Calculated properties

NASICON-type NaHf$_{2}$(AsO$_{4}$)$_{3}$, point defect Si$_{\mathrm{As}}$, in the growth that favours it most
functional: r2SCAN with HSE06 band edges
remark: further charges may be stable
formation energy E$_{f}$ of the defect with charge +1 for a Fermi level at the top of the valence band: 2.44 eV
formation energy E$_{f}$ of the defect with charge 0 for a Fermi level at the top of the valence band: 1.62 eV
formation energy E$_{f}$ of the defect with charge -1 for a Fermi level at the top of the valence band: 3.40 eV

YNb2Mn9 (C2/m)
functional: DFT (r2SCAN)
elastic constant C$_{11}$: 190 GPa
elastic constant C$_{12}$: 27.5 GPa
elastic constant C$_{13}$: 36.2 GPa
elastic constant C$_{22}$: 213 GPa
elastic constant C$_{23}$: 12.0 GPa
elastic constant C$_{33}$: 188 GPa

L10 MnIr (P4/mmm), dilute Co solute
functional: DFT (r2SCAN)
remark: it replaces Ir
ΔH$_{sol}$ at saturation: 0.16 eV
solute misfit volume: -1.5 Å³ per solute atom
solute magnetic moment: 1.7 μB

LaNiSi (I41md)
functional: DFT (r2SCAN)
compression modulus: 97 GPa

Y$_{4}$Au$_{2}$In$_{5}$ (P2/m)
functional: DFT (r2SCAN)
ε$_{2}$^inter(0.5 eV): 67
ε$_{2}$^inter(0.75 eV): 46
ε$_{2}$^inter(1 eV): 35
ε$_{2}$^inter(1.25 eV): 24
ε$_{2}$^inter(1.5 eV): 18
ε$_{2}$^inter(2 eV): 17

SrLa$_{5}$Zn$_{4}$ (P4/mmm)
functional: DFT (r2SCAN)
compression modulus: 34 GPa

Mn4B2S6O25 (P-3)
functional: r2SCAN+U
energy above hull (E$_{hull}$): 0.0 meV per atom
ρ$_{calc}$: 3.10 g/cm^3

C$_{4}$H$_{6}$CdO$_{2}$S$_{4}$ (C2/c)
functional: r2SCAN+rVV10
rms vibrational amplitude of S in the a direction at 298 K: 0.147 Å
u$_{rms}$(S) along b at 298 K: 0.153 Å
√⟨u_c²⟩ of S at 298 K: 0.132 Å

3R beta-indium sesquiselenide
functional: r2SCAN+D3(BJ)
calculated bandgap: 0.3 eV
measured: band gap 1.42 eV (β, single crystal, extrapolated to 0 K, assuming intrinsic conduction, electrical conductivity)

ZrRhCuAl (F-43m)
functional: DFT (r2SCAN)
cell volume per atom: 15 Å3/atom

HfZr$_{3}$O$_{8}$ (P1), point defect F$_{\mathrm{O}}$, site 1a at 0.34 0.36 0.4
functional: r2SCAN with HSE06 band edges
full width at half maximum of the emission band at 300 K for hole capture at charge 0: 0.59 eV

NiP2O6 (C2/c)
functional: r2SCAN+U
elastic constant C$_{11}$: 180 GPa
elastic constant C$_{12}$: 70.3 GPa
elastic constant C$_{13}$: 45.1 GPa
elastic constant C$_{22}$: 156 GPa
elastic constant C$_{23}$: 52.7 GPa
elastic constant C$_{33}$: 238 GPa